Calculated properties

With r2SCAN, we obtain for CrGaNV (P-3m1, No. 164) a mean Bader basin volume (V) of 9.7 Å³, a mean Bader basin volume (Cr) of 10.0 Å³, a mean Bader basin volume (Ga) of 17.5 Å³ and a mean Bader basin volume (N) of 9.8 Å³.
Calculations on weberite-type La3TaO7 (Cmcm) with r2SCAN yield a mean Bader basin volume (La) of 18.5 Å³, a mean Bader basin volume (Ta) of 9.2 Å³ and a mean Bader basin volume (O) of 14.7 Å³.
With r2SCAN, we obtain for Ba2Pd2Zn (Immm, No. 71) a mean Bader basin volume (Ba) of 28.3 Å³, a mean Bader basin volume (Pd) of 27.3 Å³ and a mean Bader basin volume (Zn) of 22.1 Å³.
With r2SCAN+rVV10, we obtain for F6Hg3Se2Sn (P-3m1, No. 164) a mean Bader basin volume (Hg) of 27.5 Å³, a mean Bader basin volume (Sn) of 9.3 Å³, a mean Bader basin volume (Se) of 27.2 Å³ and a mean Bader basin volume (F) of 15.2 Å³.
With r2SCAN, we obtain for Ga2TeY5 (I4/mcm, No. 140) a mean Bader basin volume (Y) of 20.5 Å³, a mean Bader basin volume (Ga) of 33.0 Å³ and a mean Bader basin volume (Te) of 41.9 Å³.
Calculations on Ag3BiTe3 (R-3, No. 148) with r2SCAN+rVV10 yield a mean Bader basin volume (Ag) of 21.7 Å³, a mean Bader basin volume (Bi) of 25.9 Å³ and a mean Bader basin volume (Te) of 34.7 Å³.
Calculations on Bi2O6RhZn (R3, No. 146) with r2SCAN yield a mean Bader basin volume (Bi) of 17.4 Å³, a mean Bader basin volume (Zn) of 8.8 Å³, a mean Bader basin volume (Rh) of 11.1 Å³ and a mean Bader basin volume (O) of 11.8 Å³.
With r2SCAN, we obtain for Au2LiMgSr (I-4m2, No. 119) a mean Bader basin volume (Li) of 3.7 Å³, a mean Bader basin volume (Sr) of 19.7 Å³, a mean Bader basin volume (Mg) of 8.4 Å³ and a mean Bader basin volume (Au) of 40.7 Å³.
Calculations on HfN2Ti (I4_1/amd, No. 141) with r2SCAN yield a mean Bader basin volume (Hf) of 10.4 Å³, a mean Bader basin volume (Ti) of 8.4 Å³ and a mean Bader basin volume (N) of 11.9 Å³.
Calculations on FeN3NpRb (P-1, No. 2) with r2SCAN yield a mean Bader basin volume (Rb) of 27.0 Å³, a mean Bader basin volume (Fe) of 10.3 Å³, a mean Bader basin volume (Np) of 17.6 Å³ and a mean Bader basin volume (N) of 17.2 Å³.
Calculations on BaAg2SnTeS3 (P1) with r2SCAN+rVV10 yield a mean Bader basin volume (Ag) of 21.9 Å³, a mean Bader basin volume (Ba) of 27.3 Å³, a mean Bader basin volume (Sn) of 18.7 Å³, a mean Bader basin volume (Te) of 37.9 Å³ and a mean Bader basin volume (S) of 28.8 Å³.
Calculations on Ag2InS4Sb (Pmn2_1, No. 31) with r2SCAN+rVV10 yield a mean Bader basin volume (Ag) of 21.5 Å³, a mean Bader basin volume (In) of 18.5 Å³, a mean Bader basin volume (Sb) of 23.6 Å³ and a mean Bader basin volume (S) of 26.4 Å³.
With r2SCAN, we obtain for Ca2O8Rh3 (C2/m, No. 12) a mean Bader basin volume (Ca) of 12.5 Å³, a mean Bader basin volume (Rh) of 11.3 Å³ and a mean Bader basin volume (O) of 13.2 Å³.
Calculations on AlCoGaO4 (P4_122, No. 91) with r2SCAN+U yield a mean Bader basin volume (Co) of 10.9 Å³, a mean Bader basin volume (Ga) of 7.0 Å³, a mean Bader basin volume (Al) of 3.2 Å³ and a mean Bader basin volume (O) of 12.1 Å³.
With r2SCAN, we obtain for Cs2I4O11 (P6_3, No. 173) a mean Bader basin volume (Cs) of 37.2 Å³, a mean Bader basin volume (I) of 15.8 Å³ and a mean Bader basin volume (O) of 16.6 Å³.
Calculations on Ca3In3PtSi2 (P-62m, No. 189) with r2SCAN yield a mean Bader basin volume (Ca) of 14.0 Å³, a mean Bader basin volume (Pt) of 28.8 Å³, a mean Bader basin volume (In) of 23.4 Å³ and a mean Bader basin volume (Si) of 30.7 Å³.
With r2SCAN, we obtain for Cu5La2Pd5 (Pmmm, No. 47) a mean Bader basin volume (La) of 21.2 Å³, a mean Bader basin volume (Pd) of 18.8 Å³ and a mean Bader basin volume (Cu) of 13.2 Å³.
Calculations on Ag2Ba3Sn7 (Cmmm, No. 65) with r2SCAN yield a mean Bader basin volume (Ba) of 28.0 Å³, a mean Bader basin volume (Ag) of 24.9 Å³ and a mean Bader basin volume (Sn) of 32.7 Å³.
With r2SCAN, we obtain for magnesium hafnate (Pnma, No. 62) a mean Bader basin volume (Mg) of 5.1 Å³, a mean Bader basin volume (Hf) of 9.8 Å³ and a mean Bader basin volume (O) of 13.8 Å³.
Calculations on C13H14Cl2N4OZn (P2/c, No. 13) with r2SCAN+rVV10 yield a mean Bader basin volume (Zn) of 12.2 Å³, a mean Bader basin volume (C) of 9.4 Å³, a mean Bader basin volume (O) of 16.5 Å³, a mean Bader basin volume (N) of 13.7 Å³, a mean Bader basin volume (H) of 5.7 Å³ and a mean Bader basin volume (Cl) of 32.1 Å³.
Calculations on NaRbS3Ti (Cmcm, No. 63) with r2SCAN+rVV10 yield a mean Bader basin volume (Rb) of 29.9 Å³, a mean Bader basin volume (Na) of 9.1 Å³, a mean Bader basin volume (Ti) of 9.6 Å³ and a mean Bader basin volume (S) of 34.9 Å³.
Calculations on Mg4O12Sb2Zn3 (C2/c, No. 15) with r2SCAN yield a mean Bader basin volume (Mg) of 4.5 Å³, a mean Bader basin volume (Zn) of 11.1 Å³, a mean Bader basin volume (Sb) of 9.0 Å³ and a mean Bader basin volume (O) of 13.7 Å³.
Calculations on Bi2Pd9Sc (P4/mmm, No. 123) with r2SCAN yield a mean Bader basin volume (Sc) of 10.0 Å³, a mean Bader basin volume (Pd) of 17.0 Å³ and a mean Bader basin volume (Bi) of 18.7 Å³.
Calculations on BaAu4Al4 (I4/m) with r2SCAN yield a mean Bader basin volume (Ba) of 28.7 Å³, a mean Bader basin volume (Au) of 32.6 Å³ and a mean Bader basin volume (Al) of 7.7 Å³.
With r2SCAN, we obtain for Au3Ba2CaSn4 (P-4m2, No. 115) a mean Bader basin volume (Ba) of 28.2 Å³, a mean Bader basin volume (Ca) of 14.8 Å³, a mean Bader basin volume (Au) of 30.7 Å³ and a mean Bader basin volume (Sn) of 29.6 Å³.
Calculations on Ca2Au2In (Immm) with r2SCAN yield a mean Bader basin volume (Ca) of 14.7 Å³, a mean Bader basin volume (Au) of 31.9 Å³ and a mean Bader basin volume (In) of 30.0 Å³.
Calculations on Pd7P (Aea2) with r2SCAN yield a mean Bader basin volume (Pd) of 15.3 Å³ and a mean Bader basin volume (P) of 11.8 Å³.
With r2SCAN, we obtain for As2CaO6 (C2/c, No. 15) a mean Bader basin volume (Ca) of 12.6 Å³, a mean Bader basin volume (As) of 6.4 Å³ and a mean Bader basin volume (O) of 13.7 Å³.
Calculations on Ag3CsGd2Te5 (Cmcm, No. 63) with r2SCAN+rVV10 yield a mean Bader basin volume (Cs) of 36.9 Å³, a mean Bader basin volume (Ag) of 23.0 Å³, a mean Bader basin volume (Gd) of 18.8 Å³ and a mean Bader basin volume (Te) of 39.9 Å³.
With r2SCAN+rVV10, we obtain for Cs4H2S2Se (I4/mmm, No. 139) a mean Bader basin volume (Cs) of 38.2 Å³, a mean Bader basin volume (H) of 5.8 Å³, a mean Bader basin volume (Se) of 49.0 Å³ and a mean Bader basin volume (S) of 34.5 Å³.
Calculations on GaMn6Sn5Zr (P-6m2, No. 187) with r2SCAN yield a mean Bader basin volume (Zr) of 16.9 Å³, a mean Bader basin volume (Mn) of 13.8 Å³, a mean Bader basin volume (Ga) of 18.7 Å³ and a mean Bader basin volume (Sn) of 23.6 Å³.
With r2SCAN+rVV10, we obtain for (NH4)2SrFe(CN)6 (P2_1/c, No. 14) a mean Bader basin volume (Sr) of 18.1 Å³, a mean Bader basin volume (Fe) of 7.8 Å³, a mean Bader basin volume (C) of 10.8 Å³, a mean Bader basin volume (N) of 21.6 Å³ and a mean Bader basin volume (H) of 2.9 Å³.